Task: estimate the a learned potential, harmonic, on a structure that the potential relaxed and DFT didn't result for Ni<sub>2</sub>CaSrP<sub>2</sub> (P6<sub>3</sub>/mmc).
Answer: lowest Γ-point optical phonon frequency from a machine-learned potential (negative if imaginary) 55 cm^-1, ML-potential frequency of the top Gamma-point phonon excluding the LO shift 345 cm^-1, MLIP-predicted frequency of the softest cell-doubling mode (negative for an unstable mode) 30 cm^-1, largest imaginary phonon frequency from a machine-learning potential (given as negative, 0 if none) 0 cm^-1, maximum phonon frequency (machine-learning potential) 346 cm^-1 and average vibrational frequency calculated with a machine-learned force field 193 cm^-1